Simulation summary

- rhombohedral Cr2InC (No. 160): DFT-r2SCAN unit-cell volume (hexagonal axes) 147.8 Å³, number of formula units Z 3
- hexagonal FeCo5Ge3 (No. 193): DFT-r2SCAN unit-cell volume 209.5 Å³, number of formula units Z 2
- rhombohedral In3Se (No. 166): r2SCAN+rVV10 unit-cell volume (hexagonal axes) 313.6 Å³, number of atoms in the cell 12, volume per atom 26.13 Å³
- orthorhombic WSi3O8 (No. 65): DFT-PBE unit-cell volume (Z = 2) 214.6 Å³, volume per atom 8.940 Å³